Pd2Si on CdSe(0001)
functional: r2SCAN
interface energy per unit area: 1.15 J/m2

CsKMoSe4 (space group #11)
functional: r²SCAN+rVV10
m_e* along b: 1.0 m_0
effective mass of electrons at an angle of 11° to the normal of the ab plane: 4.2 m_0
electron effective mass at 11° from the a axis: 5.0 m_0

calcite-type ScBO3 (space group R-3c), at 600 K
functional: r2SCAN
heat-carrier mean free path (median): 13 nm
median group velocity of heat-carrying phonons: 4.3 km/s
median phonon scattering time for heat-carrying modes: 2.9 ps

Fe7Al2 (space group #164)
functional: r²SCAN+SOC
total magnetic moment per atom: 1.91 μB per atom

cubic In2O3, (001) in-plane biaxial strain of +2.4%, no out-of-plane cell relaxation
functional: PBEsol
remark: doubtful
ε_s: 12.8

Cs2KCl3 (space group #164)
functional: r²SCAN+rVV10
cell volume per atom: 37.4 Å^3/atom

LaCm2N3 (space group C2/m)
functional: r2SCAN
formation energy with SOC: -1.538 eV atom⁻¹
density of states at the Fermi level with spin-orbit coupling: 0.09 per eV per atom

β-Ga2O3 (space group #12), calcium–iron defect pair (Ca(Ga)–Fe(Ga))
functional: HSE06
pairing energy (positive = bound) for Ca(Ga)[0] + Fe(Ga)[1+] → (Ca(Ga)-Fe(Ga))[1+]: 0.57 eV
pairing energy (positive = bound) for Ca(Ga)[0] + Fe(Ga)[0] → (Ca(Ga)-Fe(Ga))[0]: 0.60 eV
pairing energy (positive = bound) for Ca(Ga)[1-] + Fe(Ga)[0] → (Ca(Ga)-Fe(Ga))[1-]: 0.07 eV

InGaB2As4 (space group #8), under 10 GPa
functional: PET-MAD-S 1.6 (machine-learned potential)
cell volume per atom: 17.2 Å^3/atom

K6Si2O7 (space group #14)
functional: a fit to the RPA's screening (on r²SCAN's bands)
screening parameter: 1.36 Å⁻¹

CaInVF6 (space group #149)
functional: r²SCAN+U
maximum phonon wavenumber: 553 cm⁻¹
zone-center wavenumber ν_LO of the highest longitudinal mode: 553 cm⁻¹
arithmetic mean of the phonon frequencies: 235 cm⁻¹
Debye temperature Θ_D based on the mean phonon frequency ⟨ω⟩: 451 K
width of the widest forbidden frequency range between phonon bands: 53 cm⁻¹
zero-point vibrational energy (ZPVE): 43.7 meV per atom

EuYIn2 (space group #123)
functional: r2SCAN
Eu 5d orbital occupancy per atom: 1.7
DOS-weighted average of E − E_F over occupied Eu 5d states: -2.34 eV
Eu 4f orbital occupancy per atom: 6.8
DOS-weighted average of E − E_F over occupied Eu 4f states: -0.46 eV
Y 4d orbital occupancy per atom: 2.0
DOS-weighted average of E − E_F over occupied Y 4d states: -1.93 eV

Be3Mg5S6Se2 (space group P3m1)
functional: MACE-MPA-0 (machine-learned potential)
Voigt–Reuss–Hill shear modulus: 20.18 GPa
VRH-averaged elastic modulus E: 54.52 GPa
C11: 91.35 GPa
C12: 45.08 GPa
C13: 38.08 GPa
C33: 126.1 GPa

Mg4Ir7Si6 (space group Im-3m)
functional: r2SCAN
ρ_calc: 10.63 g cm⁻³
energy above the lowest-energy combination of other phases: 74 meV per atom
E_coh: 5.65 eV atom⁻¹
DOS at the Fermi level: 0.43 per eV per atom

Mg2TiIr5B2 (space group P4/mbm)
functional: r²SCAN+SOC
remark: The undoped crystal's own electrons and holes change the coefficient by 10 μV/K or more up to 10²¹ per cm³ at 300 K, up to 10²¹ at 600 K and up to 10²¹ at 900 K, and the second set's often at heavier doping and lower temperature too. Those values hang on the overlap, and on giving electrons and holes the same relaxation time. r2SCAN can close a real gap
intrinsic σ/τ along the a axis at 300 K: 120 ×10¹⁸ per Ω m s
intrinsic σ/τ along the a axis at 600 K: 120 ×10¹⁸ per Ω m s
intrinsic σ/τ along the a axis at 900 K: 120 ×10¹⁸ per Ω m s
σ_c/τ (undoped, 300 K): 360 ×10¹⁸ per Ω m s
σ_c/τ (undoped, 600 K): 360 ×10¹⁸ per Ω m s
σ_c/τ (undoped, 900 K): 360 ×10¹⁸ per Ω m s

HgMoO4 (space group #15), (100)-plane biaxial strain: -1.2%
functional: r2SCAN
min. optical phonon freq. at Γ (imag. as negative): 65.36 cm⁻¹
mean high-frequency relative permittivity: 5.042
orientationally averaged refractive index in the long-wavelength limit: 2.245

BaCaCdSb2 (space group Cmc21), (100) surface, 7.1 Å film
functional: r2SCAN
calculated smallest direct gap: 0.575 eV

full-Heusler MnCo2Si, gold incorporated on the silicon sublattice (Au(Si)), 1 out of 8
functional: PBEsol
D(E) averaged from about 0.4 eV below to about 0.4 eV above E_F: 0.459 states/eV per atom
spin polarisation near the Fermi level: 50.70 %
net spin magnetisation per cell: 37.03 μB
maximum site-projected spin moment: 2.948 μB

Rb3Ac2BiS6 (space group #12), vacant sulfur site (Va(S)), on the 8j site with fractional coordinates 0.23, 0.34, 0.71
functional: DD-RSH-CAM
(2+/0) charge transition level above the VBM: 2.34 eV
(2+/0) charge transition level below the CBM: 2.00 eV

Ta3CoB5 (space group #155), (10-12)-oriented surface, treated as non-magnetic
functional: r2SCAN
work function φ: 4.47 eV

InTa(PO4)2(SO4) (space group #9), hydrogen interstitial defect (H(i))
functional: HSE06
(1+/0) charge transition level above the VBM: 4.29 eV
(1+/0) charge transition level below the CBM: 0.75 eV
(0/1-) charge transition level above the VBM: 4.36 eV
(0/1-) charge transition level below the CBM: 0.68 eV

In4As3P (space group #215), potassium interstitial defect (K(i))
functional: r²SCAN+rVV10
remark: may include the filling of a band
E_b of one added K atom: -1.40 eV
voltage for inserting one potassium atom: -1.40 V

Rb2AgPuCl6 (space group #87)
functional: r²SCAN+U
d_NN(Ag–Cl): 2.71 Å
d_NN(Pu–Cl): 2.71 Å
d_NN(Rb–Cl): 3.38 Å

Ca2MnNbO6 (space group #14)
functional: r²SCAN+U
second-order elastic constant C11: 266 GPa
second-order elastic constant C12: 125 GPa
second-order elastic constant C13: 91.1 GPa
second-order elastic constant C22: 274 GPa
second-order elastic constant C23: 93.8 GPa
second-order elastic constant C33: 357 GPa

Ni2Si on Si(110), with segregated Mg
functional: r2SCAN
interface energy per unit area: 0.92 J/m2

LiBaScBr6 (space group P-31c)
functional: r²SCAN+rVV10 shifted to the HSE06 gap
photon energy at which the direct absorption coefficient reaches 1 μm⁻¹: 4.75 eV
calculated absorption onset relative to the band gap: 0.01 eV
photon energy at which the direct absorption coefficient reaches 10 μm⁻¹: 4.81 eV
absorption coefficient at 589 nm from direct transitions: 0.00 per μm
maximum theoretical PV efficiency for a 0.5-micrometer-thick absorber (direct absorption only): 0.0 %

Y2Pt2In3 (space group C2/m)
functional: r2SCAN
plasma energy ħω_p: 4.00 eV
rms electron group velocity at E_F: 4.31 ×10⁵ m/s
ρ_0λ product: 15.0 ×10⁻¹⁶ Ω m²
smallest principal plasma frequency: 3.62 eV
ħω_p (max): 4.40 eV
ρ_0λ along the best axis: 13.1 ×10⁻¹⁶ Ω m²

SrGeBr4 (space group C2)
functional: r²SCAN+rVV10
cell volume per atom: 33.5 Å^3/atom

NbMoNi14 (space group P4/mmm)
functional: r2SCAN
plasma energy ħω_p: 2.61 eV
rms electron group velocity at E_F: 1.68 ×10⁵ m/s
ρ_0λ product: 16.3 ×10⁻¹⁶ Ω m²
smallest principal plasma frequency: 1.94 eV
ħω_p (max): 2.88 eV
ρ_0λ along the best axis: 13.9 ×10⁻¹⁶ Ω m²

GeF2 (space group Pnma), (110) surface, ending in Ge over F
functional: r²SCAN+rVV10
calculated E_g,surf: 4.37 eV

Ca5As3 (space group #193), (10-13)-oriented surface
functional: r²SCAN+rVV10
surface formation energy: 0.82 J/m2

Ga2In3As3Sb2 (space group #44)
functional: r2SCAN
formation energy: -0.30 eV atom⁻¹